Compound & Space group & Functional & Remark & Result \\
\hline
SiO(SO4) & C2/c & r2SCAN & - & M$_{tot}$ 0.00 μB per formula unit \\
perovskite thulium orthochromite & - & r2SCAN+U+rVV10 & 4f moments left out & net magnetic moment 0.00 μB/formula unit \\
Cu$_2$PtRuO$_5$ & Pm & r2SCAN & - & total magnetic moment 0.16 μB per formula unit \\
Eu5Cd2Sb5O & Cmcm & r2SCAN+rVV10 & - & net magnetic moment 33.82 μB per formula unit \\
LiMgCd$_2$ & I4/mmm & PBE & - & magnetic moment 0.00 μB/formula unit \\
HgBrF & P4/nmm & r2SCAN+rVV10 & - & total spin moment 0.00 μB/formula unit \\
BaLaFeTaO$_6$ & I$\bar{4}$ & SCAN+rVV10 & another spin order may be lower & magnetic moment 4.0 μB/formula unit \\
SrNi2(PO4)2 & P-1 & r2SCAN+U & - & M$_{tot}$ 0.00 μB per formula unit \\
La$_3$AlO$_6$ & Cmc2$_1$ & r2SCAN+U & - & total magnetic moment 0.00 μB per formula unit \\
vacancy-ordered double perovskite Rb$_2$HfBr$_6$ & Fm$\bar{3}$m & r2SCAN+rVV10 & - & total spin moment per formula unit 0.00 μB \\
Ca5Sb2Te2 & C2/m & r2SCAN & - & net moment per formula unit 0.00 μB \\
Cu2Ni5O8 & P4/mnc & r2SCAN+U & - & magnetic moment 0.00 μB/formula unit \\